DFT results

Compound & Space group & Functional & Remark & Phonon entropy at 50 K [J/(mol K)] & Phonon entropy at 100 K [J/(mol K)] & Phonon entropy at 200 K [J/(mol K)] & Phonon entropy at 298 K [J/(mol K)] & Phonon entropy at 600 K [J/(mol K)] & Phonon entropy at 1000 K [J/(mol K)] & measured \\
\hline
Sr$_{4}$OBr$_{6}$ & P6$_{3}$mc & r2SCAN+rVV10 & - & 77 & 198 & 360 & 463 & 650 & 790 & - \\
BaGdCuTe$_{3}$ & Cmcm & r2SCAN+rVV10 & - & 51.6 & 125.4 & 219.6 & 277.8 & 381.0 & 457.2 & - \\
Eu(OH)3 & P63/m & r²SCAN & Force constants that were fitted to randomly displaced supercells do give a clearly imaginary mode, which these waves may have missed & 9.1 & 29.4 & 75.6 & 116.2 & 205.1 & 278.6 & standard entropy = 119.88 J/(mol K) (hexagonal, 298 K) \\
Cr$_{3}$BO$_{6}$ & Pnma & r2SCAN+U & - & 2 & 15 & 64 & 118 & 252 & 369 & - \\
FeCo$_{6}$Ga$_{5}$ & Cmmm & r²SCAN & - & 16 & 85 & 232 & 337 & 538 & 688 & - \\
MgIn2Se4 & R-3m & r2SCAN+rVV10 & - & 40.6 & 104.3 & 201.6 & 266.7 & 385.0 & 473.9 & - \\
ScHBrCl & P6$_{3}$mc & r2SCAN+rVV10 & - & 7.2 & 27.6 & 65.6 & 93.2 & 149.6 & 196.0 & - \\
Sr$_{2}$CuGaO$_{3}$S & P4/nmm & r²SCAN & - & 17.6 & 64.0 & 150.4 & 215.2 & 344.0 & 443.2 & - \\
Nd$_{2}$Cu$_{2}$Cd & Cmmm & r²SCAN & - & 41.0 & 101.5 & 179.5 & 228.0 & 314.0 & 377.5 & - \\
B-type Eu$_{2}$O$_{3}$ & - & r²SCAN & - & 12.5 & 38.5 & 89.0 & 129.0 & 209.0 & 271.0 & standard entropy = 146 J/(mol K) (monoclinic, 298 K) \\
Ba$_{2}$MnAs$_{2}$ & Ibam & r2SCAN+rVV10 & - & 34.0 & 89.0 & 164.0 & 211.5 & 297.0 & 360.5 & - \\
CsVOF$_{3}$ & Pbam & r2SCAN+U & - & 25.2 & 63.0 & 126.0 & 172.8 & 266.4 & 340.2 & - \\
C$_{8}$H$_{10}$MnN$_{12}$ & P$\bar{1}$ & r2SCAN+rVV10 & - & 40 & 118 & 257 & 372 & 663 & 955 & - \\
BiO(NO3) & Pcca & r2SCAN+rVV10 & - & 17.4 & 48.0 & 98.4 & 136.2 & 217.8 & 286.8 & - \\
ErBO3 & C2/c & r²SCAN & - & 4.5 & 18.0 & 47.5 & 75.0 & 140.5 & 198.0 & - \\
Cs$_{2}$PdH$_{4}$ & P4$_{2}$/mnm & r2SCAN+rVV10 & - & 49.7 & 95.2 & 150.5 & 189.0 & 275.1 & 350.7 & - \\